GGA-PBEsol gives Ba4La2AlInO2 in I4/mmm a compression modulus of 45 GPa.